Simulation summary

According to LDA, Ag<sub>4</sub>Li<sub>2</sub>InGa intermetallic (#123) has an electronic DOS in a window of about ±0.2 eV centered on the Fermi energy of 0.282 states/eV per atom.
At the TM level, Nb2ReSe4Te2 (P3m1) shows an electronic DOS in a window of about ±0.2 eV centered on the Fermi energy of 0.885 states/eV per atom.